{"formula": "Ba6NiAg", "sg": "P-31c", "xc": "r2SCAN meta-GGA", "energy above the ground-state hull [meV atom⁻¹]": 32, "cohesive energy of the solid [eV/atom]": 2.51, "density of states at the Fermi energy [per eV per atom]": 0.70, "bare Sommerfeld coefficient [mJ/(mol K²)]": 13.20, "density [g/cm3]": 3.94}
{"formula": "CrI3", "sg": "R-3", "xc": "r2SCAN+U+rVV10", "molar heat capacity at constant volume at 50 K [J/(mol K)]": 49.2, "molar heat capacity at constant volume at 100 K [J/(mol K)]": 76.8, "molar heat capacity at constant volume at 200 K [J/(mol K)]": 92.4, "molar heat capacity at constant volume at 298 K [J/(mol K)]": 96.4, "molar heat capacity at constant volume at 600 K [J/(mol K)]": 98.8, "molar heat capacity at constant volume at 1000 K [J/(mol K)]": 99.6}
{"formula": "melt-quenched amorphous 87HfO2·13Al2O3", "xc": "r2SCAN+rVV10", "remark": "a learned potential made the glass", "vibrational entropy S_vib at 300 K [k_B per atom]": 2.27, "zero-point energy [meV atom⁻¹]": 72.2}
{"formula": "ordered Zr0.5Ti0.5Pd3", "sg": "P4/mmm, No. 123", "xc": "r2SCAN meta-GGA", "energy above the ground-state hull [meV atom⁻¹]": 17, "cohesive energy of the solid [eV/atom]": 5.11, "density of states at the Fermi energy [per eV per atom]": 0.23, "bare Sommerfeld coefficient [mJ/(mol K²)]": 2.12, "density [g/cm3]": 10.5}
{"formula": "NiRhIr2", "sg": "C2/m, No. 12", "xc": "r2SCAN meta-GGA", "energy above the ground-state hull [meV atom⁻¹]": 27, "cohesive energy of the solid [eV/atom]": 6.08, "density of states at the Fermi energy [per eV per atom]": 1.00, "bare Sommerfeld coefficient [mJ/(mol K²)]": 9.44, "density [g/cm3]": 16.98, "formation energy per atom including spin-orbit coupling [eV/atom]": -0.009}
{"formula": "La6Cu2C", "sg": "P21/c, No. 14", "xc": "r2SCAN meta-GGA", "energy above the ground-state hull [meV atom⁻¹]": 26, "cohesive energy of the solid [eV/atom]": 4.46, "density of states at the Fermi energy [per eV per atom]": 0.86, "bare Sommerfeld coefficient [mJ/(mol K²)]": 18.27, "density [g/cm3]": 6.23}
{"formula": "LiPd2Ni9", "sg": "P-3m1, No. 164", "xc": "PBEsol+DMFT", "linear specific heat coefficient γ [mJ/(mol K²)]": 252.1}
{"formula": "NaH6TeO6F", "sg": "R3, No. 146", "xc": "r2SCAN+rVV10", "vibrational entropy at 50 K [J/(mol K)]": 15, "vibrational entropy at 100 K [J/(mol K)]": 54, "vibrational entropy at 200 K [J/(mol K)]": 132, "vibrational entropy at 298 K [J/(mol K)]": 202, "vibrational entropy at 600 K [J/(mol K)]": 368, "vibrational entropy at 1000 K [J/(mol K)]": 519}